Calculated properties

Within r2SCAN+rVV10, monoclinic TiOBr₂ (C2/m) is found to have a unit cell volume (16 atoms) of 345.9 Å³.